Simulation summary

HgNd₂O₄ [C2/m]
functional: r2SCAN
mean on-site force constant Φii of Nd: 216 N/m
mean on-site force constant Φii of Hg: 253 N/m
mean on-site force constant Φii of O: 159 N/m

Ir (001) on HfO₂ (101) (tetragonal zirconia structure)
functional: r²SCAN+rVV10
remark: this method failed a lab check: a work of adhesion's change between two substrates
work of interfacial separation per unit area: 1.79 J m⁻²
W_adh (upper limit 2 × metal surface energy): 1.79 J m⁻²
angle of contact: 120 degrees